First-principles data

Formula & Space group & Functional & Remark & Result \\
\hline
InNb6Te3Se5 & P-6 & DFT (r2SCAN) & metallic, and in good metals electrons carry most of the heat & bulk modulus divided by modulus of rigidity 1.67; longitudinal wave speed c$_L$ 4.42 km/s; shear sound velocity 2.55 km/s; average acoustic velocity 2.83 km/s; Debye temp. 301 K; minimum phonon thermal conductivity 0.68 W/mK \\
LiSr$_2$InBr$_6$ & R3, rhombohedral & r²SCAN+rVV10 & - & electron band mass 0.97 m₀ \\